DFT results

With SOGGA, we obtain for Cd4BeSeTe4 [I-4m2] a unit cell volume of 600.2 Å³ and a number of formula units Z of 2.
With r²SCAN, we obtain for Zr$_2$MoAl$_3$ [R$\bar{3}$m, #166] a unit cell volume (hexagonal axes) of 321.8 Å³ and a number of atoms in the cell of 18.
With r²SCAN+D3(BJ), we obtain for β-InSe [P63/mmc] a unit cell volume (Z = 4) of 237.4 Å³.
With r²SCANh, we obtain for Li3Pr4InMo8O32 [C2] a unit cell volume (96 atoms) of 1227 Å³.
With SevenNet-0 (machine-learned potential), we obtain for GaBAs2 [I-42d] a unit cell volume (16 atoms) of 290.3 Å³.
Calculations on NbHfB$_2$ [Amm2, #38] with r²SCAN yield a unit cell volume (8 atoms) of 96.80 Å³.
Calculations on Hf6Al2O [Fm-3m] with r²SCAN yield a unit cell volume of 663.5 Å³, a number of formula units Z of 4 and a volume per atom of 18.43 Å³.
Calculations on Li4Y3SbSe8 [R-3m] with r²SCAN yield a unit cell volume (hexagonal axes) of 1116 Å³ and a number of formula units Z of 3.
Calculations on LaPd$_2$Al$_3$ [P6/mmm, #191] with r²SCAN yield a unit cell volume (6 atoms) of 111.4 Å³.
Calculations on MgNiN [P4$_2$/mmc, #131] with GGA-PBE yield a unit cell volume (Z = 2) of 73.44 Å³.
Calculations on Cd$_3$Zn$_3$S$_2$Te$_4$ [Cm, #8] with Stillinger-Weber (force field) yield a unit cell volume (Z = 2) of 669.0 Å³.
With GGA-PBEsol, we obtain for Zr$_3$WIn$_2$C$_2$ [P3m1, #156] a unit cell volume (8 atoms) of 134.5 Å³.
Calculations on Ca$_4$N$_2$F [P4/mmm, #123] with r²SCAN yield a unit cell volume of 122.6 Å³, a number of atoms in the cell of 7 and a volume per atom of 17.51 Å³.
With HSE, we obtain for BeTiIrGa [F-43m] a unit cell volume (16 atoms) of 211.6 Å³ and a volume per atom of 13.23 Å³.
Calculations on LiCdRe$_3$N$_6$ [R3, #146] with GGA-PBE yield a unit cell volume (hexagonal axes) of 372.6 Å³ and a number of formula units Z of 3.
With r²SCAN, we obtain for Ti3VFe4Sb4 [P-43m] a unit cell volume (Z = 1) of 212.6 Å³.
With r²SCAN-L, we obtain for Zn$_2$SnO$_4$ [Cmmm, #65] a unit cell volume of 166.2 Å³, a number of formula units Z of 2 and a volume per atom of 11.87 Å³.
Calculations on cubic perovskite KNbO$_3$ with BEEF-vdW yield a unit cell volume of 65.95 Å³ and a number of atoms in the cell of 5.
With GGA-PBE, we obtain for Al$_4$P$_3$Bi [Amm2, #38] a unit cell volume of 375.3 Å³ and a number of atoms in the cell of 16.
With r²SCAN+D3(BJ), we obtain for C$_6$H$_4$Br$_2$O$_2$Se [Pc, #7] a unit cell volume of 414.3 Å³, a number of atoms in the cell of 30 and a volume per atom of 13.81 Å³.
Calculations on La$_2$ScGe$_2$ [Immm, #71] with mBEEF yield a unit cell volume of 261.9 Å³, a number of formula units Z of 2 and a volume per atom of 26.19 Å³.
With r²SCAN, we obtain for Ca$_4$GeSeS$_4$ [I4, #79] a unit cell volume of 465.8 Å³ and a number of formula units Z of 2.
With r²SCAN, we obtain for La$_2$ScCu$_3$Sb$_4$ [I$\bar{4}$2d, #122] a unit cell volume of 916.0 Å³ and a number of formula units Z of 4.
Calculations on LaPtGe$_2$Sn [I4mm, #107] with SevenNet-l3i5 (machine-learned potential) yield a unit cell volume (10 atoms) of 225.7 Å³.